Simulation summary

We ran r²SCAN+D3 on barium pernitride (BaN2) (C2/c) (species: N2) and found that its mean ΔE for complete N2 loss is 2.17 eV per molecule and its theoretical weight loss on complete N2 release is 16.9 %.